Calculated properties

CrZr5 (No. 65) by GGA-PBEsol (remark: doubtful: it relaxed to a cell whose proportions differ from the given one's by over 8%) => lowest zone-center optical phonon frequency (negative if imaginary) -127.9 cm-1
Hf3PtS7Te (R3m) by MACE-MPA-0 (machine-learned potential) => lowest zone-center optical phonon frequency (negative if imaginary) 43.90 cm-1
Br6Cs2Pb (No. 225) by r²SCAN => lowest zone-center optical phonon frequency (negative if imaginary) 28.20 cm-1
chalcopyrite Sb2SiZn by GGA-PBEsol => lowest zone-center optical phonon frequency (negative if imaginary) 52.69 cm-1, average κL at 300 K 17.98 W/m-K, in-plane (⊥ c) lattice thermal conductivity at 300 K 17.99 W/m-K, c-axis lattice thermal conductivity at 300 K 17.95 W/m-K, lattice thermal conductivity (κxx + κyy + κzz)/3 at 300 K with one isotope per element 18.43 W/m-K
AgCoIrNi (No. 25) by PET-OMat-S (machine-learned potential) => lowest zone-center optical phonon frequency (negative if imaginary) 89.43 cm-1
ordered Ba0.5Ca0.5AgSn (No. 44), -0.75% biaxial strain in the (100) plane by MACE-MPA-0 (machine-learned potential) => lowest zone-center optical phonon frequency (negative if imaginary) 44.14 cm-1
Fe2In3Mn (No. 123) by PET-OMat-S (machine-learned potential) (remark: not the ground state) => lowest zone-center optical phonon frequency (negative if imaginary) 65.64 cm-1
C5P4 (No. 161) by r²SCAN+D3(BJ) => lowest zone-center optical phonon frequency (negative if imaginary) 32.53 cm-1
ordered Al2Se1.5S1.5 (No. 8) by rVV10 => lowest zone-center optical phonon frequency (negative if imaginary) 51.52 cm-1
N2TeZr2 (No. 194), at 5 GPa by GGA-PBEsol => lowest zone-center optical phonon frequency (negative if imaginary) 76.72 cm-1
Ag2CdVTe4 (I-42m), -1.5% uniaxial strain along [001], other dimensions held by r²SCAN => lowest zone-center optical phonon frequency (negative if imaginary) 30.51 cm-1
CrV4 (No. 166), at 12 GPa by PET-OMAD-S (machine-learned potential) => lowest zone-center optical phonon frequency (negative if imaginary) 201.7 cm-1
ordered Mg0.75Hg0.25Se (No. 215) by LDA => lowest zone-center optical phonon frequency (negative if imaginary) 39.81 cm-1
hexagonal close-packed Al, +3.6% shear strain between [1-100] and [0001] by HSE06 => lowest zone-center optical phonon frequency (negative if imaginary) 137.9 cm-1
Au4CaInZn (No. 119) by GGA-PBEsol => lowest zone-center optical phonon frequency (negative if imaginary) 18.39 cm-1
AsCuO2 (No. 2) by rVV10 => lowest zone-center optical phonon frequency (negative if imaginary) 58.68 cm-1
BiCa2O6Sb (No. 148) by vdW-DF => lowest zone-center optical phonon frequency (negative if imaginary) 112.4 cm-1
IrCo3Al4 (P4/mmm) by PET-OMat-S (machine-learned potential) => lowest zone-center optical phonon frequency (negative if imaginary) 98.86 cm-1
CuPt-ordered Ga0.5Al0.5As by r²SCAN => lowest zone-center optical phonon frequency (negative if imaginary) 70.80 cm-1, average κL at 300 K 42.95 W/m-K, in-plane (⊥ c) lattice thermal conductivity at 300 K 45.19 W/m-K, c-axis lattice thermal conductivity at 300 K 38.47 W/m-K, lattice thermal conductivity (κxx + κyy + κzz)/3 at 300 K with one isotope per element 43.77 W/m-K; vs measured: Ga0.5Al0.5As (alloy, F-43m): thermal conductivity = 11 W/(m K) (alloy)
GeHfN2O (No. 107) by GGA-PBEsol => lowest zone-center optical phonon frequency (negative if imaginary) 145.1 cm-1
GePb4Se2Te3 (No. 160) by GGA-PBEsol => lowest zone-center optical phonon frequency (negative if imaginary) 31.67 cm-1, average κL at 300 K 1.014 W/m-K, c-axis lattice thermal conductivity at 300 K 1.056 W/m-K, lattice thermal conductivity (κxx + κyy + κzz)/3 at 300 K with one isotope per element 1.016 W/m-K
CrB-type YSi (Cmcm), -1.5% biaxial strain in the (100) plane by GGA-PBEsol => lowest zone-center optical phonon frequency (negative if imaginary) 152.1 cm-1
CaNiP2Pd (No. 119) by PET-OMat-S (machine-learned potential) => lowest zone-center optical phonon frequency (negative if imaginary) 93.14 cm-1
B5N4Sb (Imm2) by PET-OMat-S (machine-learned potential) => lowest zone-center optical phonon frequency (negative if imaginary) -548.9 cm-1